Computed values

- Cd1 Hg2 Se3 [#9]: Boltzmann equation in r²SCAN+rVV10 mean width of the phonons, as a share of their frequency, at 300 K by the Boltzmann equation in r2SCAN 10.03 %